crystal; space group; functional; result
PdV2O6; P-1; r²SCAN+U; "unit cell volume 313.7 Å³; number of atoms in the cell 27; volume per atom 11.62 Å³"
Ru4Rh2CoCuAl8; Cmmm; SevenNet-l3i5 (machine-learned potential); unit cell volume (Z = 2) 428.5 Å³
BiSb3S6; Cm; rVV10; unit cell volume (Z = 2) 529.1 Å³
CuInSiO4; I-4; r2SCAN; "unit cell volume (Z = 2) 193.1 Å³; volume per atom 13.79 Å³"
MoCo3GeSi3; R3; PBEsol; "unit cell volume (hexagonal axes) 288.2 Å³; number of atoms in the cell 24"
(HF)3(NF3); P1; r²SCAN+rVV10; "unit cell volume 111.7 Å³; number of formula units Z 1"
Pb2SnI6; C2/m; LDA; "unit cell volume (Z = 2) 701.7 Å³; volume per atom 38.98 Å³"
CdSnSeO6; P312; LDA+U; "unit cell volume 105.2 Å³; number of atoms in the cell 9"